Computed values

Crystal & Symmetry & Method & Lowest optical phonon at the zone centre (negative if imaginary) [cm⁻¹] \\
\hline
Ba2TaTiO6 & Fm-3m & PBEsol & 126.4 \\